Computed values

Y-Co-Ga compound Y₃Co₂Ga (P4/mmm, #123); DFT-r2SCAN; lowest optical phonon at the zone centre (negative if imaginary) 76.64 cm⁻¹